Computed values

Li4P2Sr (space group R-3m)
functional: DFT-HSE06
lattice thermal conductivity in its best direction at 300 K by the Boltzmann equation in HSE06: 4.34 W/(m K)

Ga4GeSb2Te (space group I-42m), temperature: 300, grain: 2
functional: DFT-HSE06
lattice thermal conductivity in its best direction at 300 K by the Boltzmann equation in HSE06: 13.51 W/(m K)
mean lattice thermal conductivity with one isotope of each element at 300 K by the Boltzmann equation in HSE06: 13.31 W/(m K)
share of the heat-carrying phonons' scattering that is by four-phonon collisions at 300 K by the Boltzmann equation in HSE06: 10.3 %
free path beyond which half of the heat is carried at 300 K by the Boltzmann equation in HSE06: 128.0 nm
lattice thermal conductivity along a at 300 K by the Boltzmann equation in HSE06: 13.51 W/(m K)
lattice thermal conductivity along b at 300 K by the Boltzmann equation in HSE06: 13.51 W/(m K)

EuB2S4 (space group P21/c), temperature: 300
functional: DFT-HSE06
remark: without scattering by spins
lattice thermal conductivity in its best direction at 300 K by the Boltzmann equation in HSE06: 2.70 W/(m K)
mean lattice thermal conductivity with one isotope of each element at 300 K by the Boltzmann equation in HSE06: 2.00 W/(m K)
lattice thermal conductivity along a at 300 K by the Boltzmann equation in HSE06: 1.50 W/(m K)
lattice thermal conductivity along b at 300 K by the Boltzmann equation in HSE06: 1.98 W/(m K)
lattice thermal conductivity along c at 300 K by the Boltzmann equation in HSE06: 2.68 W/(m K)

Ca2Mn3O8 (space group C2/m), temperature: 300
functional: DFT-HSE06
remark: without scattering by spins
lattice thermal conductivity in its best direction at 300 K by the Boltzmann equation in HSE06: 20.50 W/(m K)
mean lattice thermal conductivity with one isotope of each element at 300 K by the Boltzmann equation in HSE06: 16.62 W/(m K)
lattice thermal conductivity along a at 300 K by the Boltzmann equation in HSE06: 12.35 W/(m K)
lattice thermal conductivity along b at 300 K by the Boltzmann equation in HSE06: 17.22 W/(m K)
lattice thermal conductivity along c at 300 K by the Boltzmann equation in HSE06: 20.43 W/(m K)